First-principles data

DFT-LDA run on ScYGaN3 in P3m1, No. 156, cell parameters taken from ScInGaN3 finished: directional harmonic mean hole mass ⟨1/m_h*⟩⁻¹ = 0.602 m_e
GGA-PBEsol run on NaAsF4 in Cmmm (remark: doubtful) finished: directional harmonic mean hole mass ⟨1/m_h*⟩⁻¹ = 2.775 m_e